HSE06 gives Ba2GaGeN in P2_1/m a conduction-band effective mass along the lightest axis of 0.34 m_0, a conduction-band effective mass along the heaviest axis of 1.0 m_0, a m*_DOS (electrons) of 0.91 m_0, an effective density of states for electrons at T = 300 K of 2.2e+19 cm^-3, a m_h* of 0.24 m_0 and a hole effective mass along the lightest direction of 0.089 m_0.
HSE06 predicts that Sc5MoN6 in C2/m has a conduction-band effective mass along the lightest axis of 0.20 m_0, a conduction-band effective mass along the heaviest axis of 0.54 m_0, a m*_DOS (electrons) of 0.45 m_0, an effective density of states for electrons at T = 300 K of 7.5e+18 cm^-3, a m_h* of 1.5 m_0 and a hole effective mass along the lightest direction of 1.1 m_0.